{"compound": "Ca2ZnIn", "space_group": "P4/mmm", "method": "r²SCAN", "mean Bader charge on calcium atoms [e]": 1.31, "mean Bader charge on zinc atoms [e]": -1.08, "mean Bader charge on indium atoms [e]": -1.53}
{"compound": "TiMoRu", "space_group": "P4/nmm, no. 129", "method": "GGA-PBEsol", "DOS within ~0.2 eV of E_F [states/eV per atom]": 0.774, "Hill-averaged shear modulus G_H [GPa]": 102.9, "Young's modulus (Voigt–Reuss–Hill average) [GPa]": 268.5, "second-order elastic constant C11 [GPa]": 395.6, "second-order elastic constant C12 [GPa]": 132.1, "second-order elastic constant C13 [GPa]": 158.9}
{"compound": "RbLi2TeCl", "space_group": "I4mm, no. 107", "method": "HSE", "calculated bandgap [eV]": 3.05}
{"compound": "NiV2O6", "space_group": "C2/c, no. 15", "method": "r2SCAN+U", "magnitude of C_Q(V) [MHz]": 5.38, "highest V NQR frequency [MHz]": 1.15}
{"compound": "Ca2Ti2SnO8", "space_group": "C2/m, no. 12", "method": "r²SCAN", "average frequency weighted by the Ca partial VDOS [cm^-1]": 225, "average frequency weighted by the Ti partial VDOS [cm^-1]": 303, "average frequency weighted by the Sn partial VDOS [cm^-1]": 208, "average frequency weighted by the O partial VDOS [cm^-1]": 437}
{"compound": "CsRb2Ir3S6", "space_group": "Cm", "method": "PET-MAD-S 1.6 (machine-learned potential)", "bulk modulus B [GPa]": 71}
{"compound": "Co3Sn5Ge", "space_group": "C2/m, no. 12", "method": "r²SCAN", "N(E_F) [per eV per atom]": 0.25}
{"compound": "Y3Ru8B6", "space_group": "Fmmm, no. 69", "method": "r²SCAN", "Y 4d partial density of states at the Fermi level per eV per Y atom": 0.26, "Ru 4d partial density of states at the Fermi level per eV per Ru atom": 1.06, "B 2p partial density of states at the Fermi level per eV per B atom": 0.17}
{"compound": "La5Mg4Ag", "space_group": "P4/mmm, no. 123", "method": "r²SCAN", "bulk modulus B [GPa]": 38}
{"compound": "La2Pt6AlB", "space_group": "I4mm, no. 107", "method": "r²SCAN", "magnitude of C_Q(Al) [MHz]": 4.90, "highest Al NQR frequency [MHz]": 1.47, "V_zz(B) [×10²¹ V/m²]": -0.83, "electric field gradient asymmetry η at the boron nucleus": 0.00, "magnitude of C_Q(B) [MHz]": 0.816, "highest B NQR frequency [MHz]": 0.408}
{"compound": "Ti2GeH", "space_group": "I4/mcm, no. 140", "method": "r²SCAN", "number of electrons in occupied 3d states per Ti atom": 3.0, "occupied Ti 3d band centre relative to E_F [eV]": -1.86, "number of electrons in occupied 4s states per Ge atom": 1.3, "occupied Ge 4s band centre relative to E_F [eV]": -9.45, "number of electrons in occupied 4p states per Ge atom": 3.1, "occupied Ge 4p band centre relative to E_F [eV]": -3.53}
{"compound": "Ba2ZrTiO6", "space_group": "P4mm, no. 99", "system": "superlattice with a 2 + 2 repeat", "method": "DFT-LDA", "remark": "doubtful", "direction-averaged hole mass m_h (harmonic mean) [m_e]": 1.372}
{"compound": "FeNiIrZn", "space_group": "I-4m2, no. 119", "method": "r2SCAN with spin–orbit coupling", "magnetic anisotropy constant K [MJ/m³]": 3.15, "MCA energy [meV per magnetic atom]": 0.50, "anisotropy field [T]": 8.0, "magnetic hardness parameter κ": 2.02, "theoretical (BH)_max [kJ/m³]": 194, "spin magnetisation [T]": 0.99}
{"compound": "ZnHfN2", "space_group": "I-42d, no. 122", "system": "+2.4% biaxial strain parallel to (001)", "method": "DFT-LDA", "average ε_∞": 6.794, "polarization-averaged long-wavelength refractive index": 2.607, "refractive index difference n_e − n_o": -0.001}
{"compound": "K2AgCuCl6", "space_group": "C2/m, no. 12", "method": "r2SCAN+U+rVV10", "V_zz(K) [×10²¹ V/m²]": -0.69, "electric field gradient asymmetry η at the potassium nucleus": 0.63, "magnitude of C_Q(K) [MHz]": 1.00, "highest K NQR frequency [MHz]": 0.532, "V_zz(Ag) [×10²¹ V/m²]": -2.91, "electric field gradient asymmetry η at the silver nucleus": 0.84}
{"compound": "Y8IrIn3", "space_group": "P6_3mc, no. 186", "method": "r²SCAN", "number of electrons in occupied 5p states per In atom": 2.7, "occupied In 5p band centre relative to E_F [eV]": -1.76}
{"compound": "Na5Sr6Mg7", "space_group": "P-3m1", "method": "r2SCAN, Reuss's bound at 300 K", "B_R (300 K, r2SCAN) [GPa]": 16.0}
{"compound": "FeTaF6", "space_group": "Fm-3m", "method": "PET-OMat-S (machine-learned potential)", "average volume per atom [Å³ per atom]": 16.9}
{"compound": "NiPtSb4 (1 0 0) surface", "space_group": "P2/m, no. 10", "system": "a half layer of Pt termination above Sb", "method": "r²SCAN", "work function φ [eV]": 4.71}
{"compound": "CrCu48Sn15", "space_group": "Fmm2, no. 42", "method": "r²SCAN", "remark": "the magnetic order is undecided", "highest magnetic moment on any atom [μB]": 3.61, "net magnetization [T]": 0.00, "unsigned degree of spin polarisation at E_F [%]": 0.00, "energetic preference for ferromagnetism over the lowest-lying alternative ordering [meV per magnetic atom]": -4}
{"compound": "Ni2Al3Si", "space_group": "R3m, no. 160", "system": "spin-orbit: if heavy", "method": "isotropic Eliashberg theory in r2SCAN", "isotropic Eliashberg T_c (r2SCAN, SOC-corrected where applicable) [K]": 0.2}
{"compound": "AuGeS", "space_group": "Pmn2_1, no. 31", "method": "r²SCAN", "phonon contribution to the Helmholtz free energy (T = 50 K) [meV per atom]": 28, "phonon contribution to the Helmholtz free energy (T = 100 K) [meV per atom]": 23, "phonon contribution to the Helmholtz free energy (T = 200 K) [meV per atom]": 2, "phonon contribution to the Helmholtz free energy (T = 298 K) [meV per atom]": -31, "phonon contribution to the Helmholtz free energy (T = 600 K) [meV per atom]": -175, "phonon contribution to the Helmholtz free energy (T = 1000 K) [meV per atom]": -424}
{"compound": "YAgAl4Ge2 (11-20) surface", "space_group": "R-3m, no. 166", "system": "slab thickness = 4.2 Å", "method": "HISS", "work function φ [eV]": 4.23}
{"compound": "Ru2Al3", "space_group": "I4/mmm, no. 139", "system": "In replacing Ru, substituted fraction x = 1/10", "method": "r²SCAN", "DOS within ~0.4 eV of E_F [states/eV per atom]": 0.273}